Simulation summary

WPt9Al2 in P4/mmm, #123, neutral platinum vacancy defect, site 2e at 0 0.5 0.5, Pt-rich
functional: r2SCAN
formation energy before relaxation: 1.73 eV
net moment change: 0.0 μ_B

HfTiInC in P-6m2, #187
functional: r2SCAN
N(EF) with SOC: 0.26 per eV per atom

Zr2Pt2GaAl in P-6m2, #187
functional: PET-OMat-S (machine-learned potential)
atomic volume: 17.4 Å^3/atom

Fe3AlSi2 in P-3m1, #164
functional: r2SCAN
theoretical energy band gap: 0.00 eV